{"formula": "CuRe₂O₈·4H₂O", "sg": "P1̄", "xc": "r2SCAN+rVV10", "ΔHf [eV/atom]": -1.3}
{"formula": "Ta-Fe-Ir-Al compound TaFeIrAl", "sg": "F4̄3m", "xc": "r²SCAN", "ΔHf [eV/atom]": -0.6}
{"formula": "neodymium zirconium selenide Nd₂ZrSe₅", "sg": "Pnma", "xc": "r²SCAN", "ΔHf [eV/atom]": -2.0}
{"formula": "titanium phosphide Ti₃P", "sg": "I4̄", "xc": "r²SCAN", "ΔHf [eV/atom]": -0.9}